ScAsO3 (R3m)
functional: LDA
cell volume V (hexagonal axes, Z = 3): 207.3 Å³

Ta3Si2 (P4/mbm)
functional: r²SCAN
cell volume V: 156.0 Å³
number of formula units Z: 2
volume per atom: 15.60 Å³